Computed values

When Fe4CoGa5 [P4/mmm] (under biaxial strain of +2% in the (001) plane) is calculated with PBEsol+DMFT, the electronic heat capacity coefficient γ is 57.56 mJ/(mol K²).
When CrCo2 [Cmcm] is calculated with PBEsol+DMFT, the electronic heat capacity coefficient γ is 10.650 mJ/(mol K²).
We ran PBEsol+DMFT on CrNi4 [I4/m] and found that its electronic heat capacity coefficient γ is 26.800 mJ/(mol K²).
When BaTa3NbO6 [Pmmm] is calculated with PBEsol+DMFT, the electronic heat capacity coefficient γ is 6.16 mJ/(mol K²).
When Y2ScFe9 [R-3m] is calculated with PBEsol+DMFT, the electronic heat capacity coefficient γ is 309.4 mJ/(mol K²).
In the lab, Mn3Ge (phase not stated) at ambient pressure shows a Sommerfeld coefficient of 22.48 mJ/(mol K²) (single crystal, fit over 2-15 K, low-temperature specific heat). We ran PBEsol+DMFT on Mn3Ge [P63/mmc] (under an applied pressure of 8 GPa) and found that its electronic heat capacity coefficient γ is 61.92 mJ/(mol K²).
We ran PBEsol+DMFT on HfTiAl6 [P-6m2] and found that its electronic heat capacity coefficient γ is 13.728 mJ/(mol K²).
When WIrNi2Ge2 [P4mm] is calculated with PBEsol+DMFT, the electronic heat capacity coefficient γ is 11.424 mJ/(mol K²).
We ran PBEsol+DMFT on BaPd2Ga [R-3m] (under biaxial strain of -1.5% in the (0001) plane) and found that its electronic heat capacity coefficient γ is 4.664 mJ/(mol K²).
We ran PBEsol+DMFT on HfTaNb [I4mm] and found that its electronic heat capacity coefficient γ is 10.278 mJ/(mol K²).
When IrRhSi2 [P21/m] (1 + 1 superlattice) is calculated with PBEsol+DMFT, the electronic heat capacity coefficient γ is 4.388 mJ/(mol K²).
We ran PBEsol+DMFT on V3CuN [Pm-3m] (at the lattice parameters of Co3CuN) and found that its electronic heat capacity coefficient γ is 15.500 mJ/(mol K²).